DFT results

1. SbPO4 in No. 11, O_i: hybrid DFT (HSE06) transition level ε(0/+2) measured from the VBM 0.79 eV, transition level ε(0/+2) measured down from the CBM 4.67 eV
2. FrTcF6 in R-3m: DFT (r2SCAN) Bader partial charge averaged over Fr sites 0.99 e, Bader partial charge averaged over Tc sites 2.72 e, Bader partial charge averaged over F sites -0.62 e
3. AgAu4Sn in No. 12: DFT (r2SCAN) DOS at the Fermi level (SOC included) 0.31 per eV per atom
4. LuGeO3Cl in No. 12: DFT (r2SCAN) atomic volume 13.9 Å³/atom
5. AgBO2(001) surface in No. 15, 9.5 Å film: hybrid DFT (HSE06) calculated band gap 3.56 eV
6. Tl3V5O14 in P31m: DFT (r2SCAN) total (electronic + ionic) dielectric constant 23.3
7. Ba4RhSbO8 in No. 65, Rh_i, in the growth that favours it most: r2SCAN with HSE06 band edges (remark: further charges may be stable) formation energy at the VBM for charge state +2 2.77 eV, formation energy at the VBM for charge state +1 3.51 eV
8. Sc3MoC3 in No. 63: DFT (r2SCAN) wavelength at the reflectance minimum 410 nm, dip reflectivity R_dip 36 %
9. amorphous Si58Al42 oxynitride with 41% N: r2SCAN with HSE06's shift (remark: a learned potential made the glass) calculated Tauc-plot optical bandgap 5.266 eV, refractive index at a wavelength of 633 nm 1.769
10. ordered In0.25Ga0.625Al0.125N in No. 156: hybrid DFT (HSE06) (remark: doubtful: it includes the strain energy of another functional's geometry) formation energy from the elements -0.49 eV per atom
11. MnV4O12 in No. 5: r2SCAN+U number of 3d electrons per manganese atom in filled states 4.7, barycentre of the filled part of the Mn 3d band referenced to the valence band edge E_v -4.12 eV, number of 3d electrons per vanadium atom in filled states 2.9, barycentre of the filled part of the V 3d band referenced to the valence band edge E_v -3.31 eV, number of 2p electrons per oxygen atom in filled states 4.7, barycentre of the filled part of the O 2p band referenced to the valence band edge E_v -2.41 eV
12. Ni5AlSb in No. 123: DFT (r2SCAN) calculated fundamental gap including spin–orbit effects 0.00 eV
13. Gd3Cu4Ge4 in No. 71: DFT (r2SCAN) atomic volume 17.8 Å³/atom
14. Cu4MgO3 in Pm: DFT (r2SCAN) largest atomic magnetic moment 0.61 Bohr magnetons, μ_0M 0.03 T, magnitude of the spin polarisation P at the Fermi energy 17 %, ferromagnetic stabilization energy relative to the lowest competing magnetic order -36.5 meV per magnetic atom
15. Rb10Au4O3 in No. 139: DFT (r2SCAN) convex hull distance ΔE_hull 19 meV per atom, atomisation energy per atom 2.45 eV per atom, mass per unit volume 4.74 g/cm3, energy of formation including the spin-orbit interaction -0.670 eV per atom
16. CaSi3Ge in Fmm2: DFT (PBEsol) mass per unit volume 3.455 g/cm3, ⟨d_NN⟩ 2.612 Å, lattice parameter a 6.099 Å, unit cell dimension b 6.980 Å, c-axis lattice parameter 8.894 Å, average distance from the Si site to the atoms in its nearest-neighbour shell 2.816 Å
17. Pt2CrSe6 in C2/m, at 600 K: r2SCAN+rVV10 50% thermal conductivity accumulation frequency at 100 nm grain size 57 1/cm, 90% thermal conductivity accumulation frequency at 100 nm grain size 101 1/cm
18. Ag2Mn3(P2O7)2 in No. 2: r2SCAN+U calculated band gap 2.38 eV
19. Zr2ZnIn in Cmmm: DFT (LDA) formation energy from the elements -0.33 eV per atom
20. SrBe2Si2O7 in No. 31: DFT (r2SCAN) electron effective mass along [100] 0.45 m_0, effective electron mass in the b direction 0.47 m_0, effective mass of electrons along the crystallographic c axis 0.49 m_0
21. ErCoSn in Pnma, 119Sn Mössbauer spectrum: DFT (r2SCAN) δ(Sn) relative to CaSnO3 or SnO2 1.61 mm/s, Sn quadrupole splitting -0.50 mm/s, electric field gradient V_zz at Sn 5.78 ×10²¹ V/m², η of the EFG at Sn 0.52
22. Ba2CaReO6 in No. 2: DFT (r2SCAN) electric field gradient V_zz at Ba -1.33 ×10²¹ V/m², η of the EFG at Ba 0.29, Ba quadrupolar coupling magnitude 7.59 MHz, highest Ba NQR frequency 3.85 MHz, electric field gradient V_zz at Ca -0.059 ×10²¹ V/m², η of the EFG at Ca 0.72
23. Cs2SrPb2Se4 in No. 12, -0.5% biaxial strain in the (001) plane: DFT (r2SCAN) lattice parameter a 18.99 Å, unit cell dimension b 4.336 Å, c-axis lattice parameter 9.101 Å, mass per unit volume 5.421 g/cm3, ⟨d_NN⟩ 2.992 Å, shortest Cs–neighbor distance in the first coordination shell 3.596 Å
24. LiSi in No. 88: DFT (r2SCAN) average volume of lithium atoms by Bader partitioning 3.6 Å3, average volume of silicon atoms by Bader partitioning 27.5 Å3
25. Rb2PoCl4 in No. 139: r2SCAN+rVV10 atomisation energy per atom 2.99 eV per atom, mass per unit volume 3.71 g/cm3, energy of formation including the spin-orbit interaction -1.678 eV per atom
26. C2H8Cl2CuN4 in No. 15: r2SCAN+rVV10 C46 -4.3 GPa
27. Rb2BaTe2O8 in No. 166: DFT (r2SCAN) formation energy from the elements -1.69 eV per atom
28. Ba2GeS4 in No. 11, p-type conduction: r2SCAN+SOC maximum PF/τ at 300 K 12 ×10¹⁰ W/(m K² s), maximum PF/τ at 600 K 25 ×10¹⁰ W/(m K² s), maximum PF/τ at 900 K 34 ×10¹⁰ W/(m K² s)
29. ZrPt2 in No. 62: DFT (r2SCAN) imaginary part of the interband dielectric function at 3 eV 19, imaginary part of the interband dielectric function at 5 eV 16
30. Zr3Fe8Zn in No. 160, spins ferromagnetic: OFR2 density of states N(E) averaged over approximately E_F ± 0.4 eV 0.745 states/eV per atom, spin polarization ratio near the Fermi energy -7.29 %, largest single-site spin moment (m_max) 1.868 Bohr magnetons
31. AlSnO3(10-11) surface in No. 162, 10.8 Å film: r2SCAN+D3(BJ)-ATM surface electron affinity χ 5.21 eV
32. clinopyroxene CaZnGe2O6, V_O, site 8f at 0.14 0.26 0.66, in the growth that favours it most: r2SCAN with HSE06 band edges (remark: further charges may be stable) formation energy at the VBM for charge state +2 -4.31 eV, formation energy at the VBM for charge state +1 -1.28 eV, formation energy at the VBM for charge state 0 0.50 eV